First-principles data

Calculations on rhombohedral Zr₄CrN₅ (R-3m) with PBEsol yield a unit cell volume (hexagonal axes, Z = 3) of 332.6 Å³.
With r2SCAN, we obtain for tetragonal CrFe₅Cu₂ (I4/mmm) (remark: doubtful) a unit cell volume (16 atoms) of 192.5 Å³.
With r2SCAN, we obtain for YCu4Al (Cmmm) a unit cell volume of 180.8 Å³, a number of atoms in the cell of 12 and a volume per atom of 15.07 Å³.
With r2SCAN+rVV10, we obtain for Ag4Nb5MoO15F5 (P1) a unit cell volume of 367.8 Å³ and a number of formula units Z of 1.